Computed values

Task: estimate the GGA-PBEsol result for the (100) ZrCoSi surface [Pnma, No. 62] (12.8 Å thin film).
Answer: work function 4.79 eV

Task: estimate the HSE result for a H interstitial defect (Hᵢ) in AgAlSiSe₄ [I4̄, No. 82].
Answer: transition level above valence band (+1/-1) 1.56 eV and transition level below conduction band (+1/-1) 1.38 eV

Q: What does r²SCAN give for MgCu₄P₃ [P4/mmm, No. 123]?
A: The resistivity times mean free path along worst axis is 23.4 ×10⁻¹⁶ Ω m².

Q: What does r2SCAN+rVV10 give for C16H14CoN4O2S2 [P-1]?
A: The elastic constant (C24) is -6.7 GPa, the elastic constant (C25) is -3.2 GPa, the elastic constant (C26) is 4.9 GPa, the elastic constant (C34) is -1.8 GPa, the elastic constant (C35) is -0.8 GPa and the elastic constant (C36) is 0.8 GPa.

Q: What does r²SCAN give for Li₂RhIn [F4̄3m, No. 216]?
A: The net magnetic moment is 0.00 μB/atom.

Task: estimate the HSE result for VNO [I41md].
Answer: calculated band gap 1.28 eV

Task: estimate the PET-MAD-S 1.6 (machine-learned potential) result for TaIr₂Cu [I4/mmm, No. 139] ((001) plane strained biaxially by +0.8%).
Answer: lowest optical phonon at the zone centre (negative if imaginary) 131.3 cm⁻¹

Q: What does r²SCAN give for BiCrO4F [C2/m]?
A: The distance to the next valence band is 0.34 eV.

Q: What does HSE06 with spin–orbit coupling give for holes in Sr₂InTaO₆ [C2/m, No. 12]?
A: The highest power factor over relaxation time (300 K) is 30 ×10¹⁰ W/(m K² s), the highest power factor over relaxation time (600 K) is 42 ×10¹⁰ W/(m K² s) and the highest power factor over relaxation time (900 K) is 45 ×10¹⁰ W/(m K² s).

Q: What does r2SCAN+rVV10 with HSE06 band edges give for the TaN (101̄0) [P6̄m2]/tetragonal Bi₂O₂Te (112) interface (remark: this method failed a lab check: a barrier's change between two metals on one substrate)?
A: The hole barrier is 0.05 eV.

Q: What does r2SCAN+rVV10 give for C₁₇H₁₅BrO₂S [P1̄, No. 2]?
A: The electrons per atom (filled shells, S 3p) is 2.7, the band centre from the valence band top (filled shells, S 3p) is -5.37 eV, the electrons per atom (filled shells, Br 4p) is 5.0 and the band centre from the valence band top (filled shells, Br 4p) is -2.59 eV.

Q: What does r²SCAN give for Cs₄KZn₃F₁₂ [Im3̄m, No. 229]?
A: The states at the Fermi level per eV per atom of its element (Zn 3d) is 0.55 and the states at the Fermi level per eV per atom of its element (F 2p) is 0.32.

Q: What does r2SCAN+rVV10 give for K₂NaBP₂ [C2/m, No. 12]?
A: The electron density of states mass is 2.7 m_e, the effective density of conduction states at 300 K is 1.1e+20 per cm³, the distance to the next conduction band is 0.21 eV, the hole mass is 1.8 m_e, the hole density of states mass is 2.5 m_e and the effective density of valence states at 300 K is 9.9e+19 per cm³.

Task: estimate the r²SCAN result for Hg5Mg2Te7 [R-3m].
Answer: calculated band gap 0.00 eV

Task: estimate the r²SCAN result for TaNb2Sn [P4/nmm].
Answer: bulk modulus 155 GPa

Q: What does r2SCAN+U give for Ba₃Fe₂TiO₉ [P3̄m1, No. 164]?
A: The energy above hull is 15 meV/atom and the density is 6.07 g/cm³.